First-principles data

Mg2Ga2Se5 (space group P-3m1), electrons; HSE06 + SOC; largest ratio of power factor to scattering time at 900 K with a thermopower of at least 100 μV/K in magnitude: 8.1 ×10¹⁰ W/(m K² s)
RbSb$_2$Se$_4$ (space group P-1), valence-band holes; r²SCAN + SOC (remark: The undoped crystal's own electrons and holes change the coefficient by 10 μV/K or more up to 10¹⁸ per cm³ at 900 K, and the second set's often at heavier doping and lower temperature too. Those values hang on the gap, and on giving electrons and holes the same relaxation time. r2SCAN usually makes a gap too narrow. HSE06 gives these bands a gap of 1.56 eV); maximum PF/τ at room temperature: 6.6 ×10¹⁰ W/(m K² s); maximum PF/τ at 600 K: 14 ×10¹⁰ W/(m K² s); maximum PF/τ at 900 K: 19 ×10¹⁰ W/(m K² s)
SrGa2O4 (space group P21/c), electrons; r²SCAN + SOC; maximum PF/τ at room temperature: 2.5 ×10¹⁰ W/(m K² s); maximum PF/τ at 600 K: 6.9 ×10¹⁰ W/(m K² s); maximum PF/τ at 900 K: 13 ×10¹⁰ W/(m K² s)
InSe$_2$ (space group C2/m), n-type conduction; r²SCAN + SOC (remark: The undoped crystal's own electrons and holes change the coefficient by 10 μV/K or more up to 10¹⁸ per cm³ at 600 K and up to 10¹⁹ at 900 K, and the second set's often at heavier doping and lower temperature too. Those values hang on the gap, and on giving electrons and holes the same relaxation time. r2SCAN usually makes a gap too narrow. HSE06 gives these bands a gap of 0.87 eV); maximum PF/τ at room temperature: 11 ×10¹⁰ W/(m K² s); maximum PF/τ at 600 K: 29 ×10¹⁰ W/(m K² s); maximum PF/τ at 900 K: 46 ×10¹⁰ W/(m K² s)
RbPbPS4 (space group P212121), electrons; HSE06 + SOC; maximum PF/τ at room temperature: 7.1 ×10¹⁰ W/(m K² s); maximum PF/τ at 600 K: 15 ×10¹⁰ W/(m K² s); maximum PF/τ at 900 K: 23 ×10¹⁰ W/(m K² s)
HHoO (space group F-43m), valence-band holes; HSE06; maximum PF/τ at room temperature: 64 ×10¹⁰ W/(m K² s); maximum PF/τ at 600 K: 130 ×10¹⁰ W/(m K² s); maximum PF/τ at 900 K: 160 ×10¹⁰ W/(m K² s)
Mg$_3$O$_6$W (space group R-3), valence-band holes; HSE06 + SOC (remark: The holes are so heavy that they may hop rather than move in bands, which the calculation assumes); maximum PF/τ at room temperature: 14 ×10¹⁰ W/(m K² s); maximum PF/τ at 600 K: 17 ×10¹⁰ W/(m K² s); maximum PF/τ at 900 K: 18 ×10¹⁰ W/(m K² s)
Ta2O5 (space group Pmmn), holes; r²SCAN + SOC; maximum PF/τ at room temperature: 12 ×10¹⁰ W/(m K² s); maximum PF/τ at 600 K: 31 ×10¹⁰ W/(m K² s); maximum PF/τ at 900 K: 46 ×10¹⁰ W/(m K² s)
antiperovskite OSnSr$_3$, n-type conduction; HSE06 + SOC; largest ratio of power factor to scattering time at room temperature with a thermopower of at least 100 μV/K in magnitude: 2.9 ×10¹⁰ W/(m K² s); largest ratio of power factor to scattering time at 600 K with a thermopower of at least 100 μV/K in magnitude: 9.6 ×10¹⁰ W/(m K² s)
antiperovskite Sr3PbO (space group Pm-3m), holes; HSE06 + SOC; maximum PF/τ at room temperature: 4.8 ×10¹⁰ W/(m K² s); maximum PF/τ at 600 K: 9.5 ×10¹⁰ W/(m K² s); maximum PF/τ at 900 K: 15 ×10¹⁰ W/(m K² s)
CdMg$_2$Te$_3$ (space group Cc), valence-band holes; r²SCAN + SOC; maximum PF/τ at room temperature: 7.6 ×10¹⁰ W/(m K² s); maximum PF/τ at 600 K: 21 ×10¹⁰ W/(m K² s); maximum PF/τ at 900 K: 33 ×10¹⁰ W/(m K² s)
Al$_3$C$_3$Lu (space group P6$_3$/mmc), valence-band holes; HSE06 + SOC; maximum PF/τ at room temperature: 4.5 ×10¹⁰ W/(m K² s)